Simulation summary

| Crystal | Symmetry | Method | Result |
|---|---|---|---|
| BaBi5 | #71 | r²SCAN+rVV10 | mean atoms-in-molecules (AIM) basin volume for Ba 28.8 Å3; mean atoms-in-molecules (AIM) basin volume for Bi 35.4 Å3 |
| Na2Ni(CN)4·3H2O | #2 | r²SCAN+rVV10 | mean atoms-in-molecules (AIM) basin volume for Na 8.5 Å3; mean atoms-in-molecules (AIM) basin volume for Ni 12.4 Å3; mean atoms-in-molecules (AIM) basin volume for C 11.1 Å3; mean atoms-in-molecules (AIM) basin volume for O 19.7 Å3; mean atoms-in-molecules (AIM) basin volume for N 20.8 Å3; mean atoms-in-molecules (AIM) basin volume for H 2.3 Å3 |
| Sc2ReB6 | #55 | r2SCAN meta-GGA | mean atoms-in-molecules (AIM) basin volume for Sc 9.3 Å3; mean atoms-in-molecules (AIM) basin volume for Re 15.0 Å3; mean atoms-in-molecules (AIM) basin volume for B 8.9 Å3 |
| BiSn3S6 | #11 | r²SCAN+rVV10 | mean atoms-in-molecules (AIM) basin volume for Bi 21.9 Å3; mean atoms-in-molecules (AIM) basin volume for Sn 19.2 Å3; mean atoms-in-molecules (AIM) basin volume for S 27.5 Å3 |
| Mn2CoInN | #123 | r2SCAN meta-GGA | mean atoms-in-molecules (AIM) basin volume for Mn 11.3 Å3; mean atoms-in-molecules (AIM) basin volume for Co 12.2 Å3; mean atoms-in-molecules (AIM) basin volume for In 19.6 Å3; mean atoms-in-molecules (AIM) basin volume for N 9.6 Å3 |
| Na3AmF8 | #139 | r2SCAN meta-GGA | mean atoms-in-molecules (AIM) basin volume for Na 8.0 Å3; mean atoms-in-molecules (AIM) basin volume for Am 13.7 Å3; mean atoms-in-molecules (AIM) basin volume for F 14.6 Å3 |
| Ca3Pd6In2 | #229 | r2SCAN meta-GGA | mean atoms-in-molecules (AIM) basin volume for Ca 16.1 Å3; mean atoms-in-molecules (AIM) basin volume for Pd 21.6 Å3; mean atoms-in-molecules (AIM) basin volume for In 26.6 Å3 |
| GdRu2Ge2 | I4/mmm | r2SCAN meta-GGA | mean atoms-in-molecules (AIM) basin volume for Gd 17.5 Å3; mean atoms-in-molecules (AIM) basin volume for Ru 18.9 Å3; mean atoms-in-molecules (AIM) basin volume for Ge 16.8 Å3 |
| MgHg4Te5 | #156 | r²SCAN+rVV10 | mean atoms-in-molecules (AIM) basin volume for Mg 7.7 Å3; mean atoms-in-molecules (AIM) basin volume for Hg 29.7 Å3; mean atoms-in-molecules (AIM) basin volume for Te 43.5 Å3 |
| TiMn2Pt8 | #12 | r2SCAN meta-GGA | mean atoms-in-molecules (AIM) basin volume for Ti 8.8 Å3; mean atoms-in-molecules (AIM) basin volume for Mn 10.1 Å3; mean atoms-in-molecules (AIM) basin volume for Pt 17.1 Å3 |
| La2Ir3AuSb4 | #115 | r2SCAN meta-GGA | mean atoms-in-molecules (AIM) basin volume for La 22.5 Å3; mean atoms-in-molecules (AIM) basin volume for Ir 24.3 Å3; mean atoms-in-molecules (AIM) basin volume for Au 22.9 Å3; mean atoms-in-molecules (AIM) basin volume for Sb 21.2 Å3 |
| Fr5BrF4 | #12 | r²SCAN+rVV10 | mean atoms-in-molecules (AIM) basin volume for Fr 40.6 Å3; mean atoms-in-molecules (AIM) basin volume for Br 43.6 Å3; mean atoms-in-molecules (AIM) basin volume for F 18.6 Å3 |
| GdSb2 | #64 | r²SCAN+rVV10 | mean atoms-in-molecules (AIM) basin volume for Gd 19.0 Å3; mean atoms-in-molecules (AIM) basin volume for Sb 32.4 Å3 |
| Sr3Ga2Ge4 | #12 | r2SCAN meta-GGA | mean atoms-in-molecules (AIM) basin volume for Sr 20.1 Å3; mean atoms-in-molecules (AIM) basin volume for Ga 19.9 Å3; mean atoms-in-molecules (AIM) basin volume for Ge 30.3 Å3 |
| BaAu2As2 | #12 | r2SCAN meta-GGA | mean atoms-in-molecules (AIM) basin volume for Ba 25.2 Å3; mean atoms-in-molecules (AIM) basin volume for Au 23.5 Å3; mean atoms-in-molecules (AIM) basin volume for As 22.4 Å3 |
| LaTm3S6 | #11 | r2SCAN meta-GGA | mean atoms-in-molecules (AIM) basin volume for La 20.4 Å3; mean atoms-in-molecules (AIM) basin volume for Tm 14.5 Å3; mean atoms-in-molecules (AIM) basin volume for S 28.1 Å3 |
| CoPdAu | #129 | r2SCAN meta-GGA | mean atoms-in-molecules (AIM) basin volume for Co 10.8 Å3; mean atoms-in-molecules (AIM) basin volume for Pd 15.6 Å3; mean atoms-in-molecules (AIM) basin volume for Au 17.6 Å3 |
| ScPt9Ga2 | #123 | r2SCAN meta-GGA | mean atoms-in-molecules (AIM) basin volume for Sc 9.0 Å3; mean atoms-in-molecules (AIM) basin volume for Pt 17.0 Å3; mean atoms-in-molecules (AIM) basin volume for Ga 10.4 Å3 |
| Y5RhIr4 | P4/mmm | r2SCAN meta-GGA | mean atoms-in-molecules (AIM) basin volume for Y 13.8 Å3; mean atoms-in-molecules (AIM) basin volume for Rh 24.8 Å3; mean atoms-in-molecules (AIM) basin volume for Ir 26.4 Å3 |
| La3NiAg | C2/m | r2SCAN meta-GGA | mean atoms-in-molecules (AIM) basin volume for La 29.6 Å3; mean atoms-in-molecules (AIM) basin volume for Ni 21.2 Å3; mean atoms-in-molecules (AIM) basin volume for Ag 32.5 Å3 |
| C9H9NO2 | #2 | r²SCAN+rVV10 | mean atoms-in-molecules (AIM) basin volume for C 9.4 Å3; mean atoms-in-molecules (AIM) basin volume for H 5.2 Å3; mean atoms-in-molecules (AIM) basin volume for O 17.5 Å3; mean atoms-in-molecules (AIM) basin volume for N 15.6 Å3 |
| Cs4TeClF | #11 | r²SCAN+rVV10 | mean atoms-in-molecules (AIM) basin volume for Cs 39.3 Å3; mean atoms-in-molecules (AIM) basin volume for Te 62.7 Å3; mean atoms-in-molecules (AIM) basin volume for Cl 41.0 Å3; mean atoms-in-molecules (AIM) basin volume for F 17.9 Å3 |
| ScRh8 | #139 | r2SCAN meta-GGA | mean atoms-in-molecules (AIM) basin volume for Sc 9.1 Å3; mean atoms-in-molecules (AIM) basin volume for Rh 14.9 Å3 |
| RbLiTcCl6 | #163 | r²SCAN+rVV10 | mean atoms-in-molecules (AIM) basin volume for Rb 28.3 Å3; mean atoms-in-molecules (AIM) basin volume for Li 3.5 Å3; mean atoms-in-molecules (AIM) basin volume for Tc 12.4 Å3; mean atoms-in-molecules (AIM) basin volume for Cl 31.1 Å3 |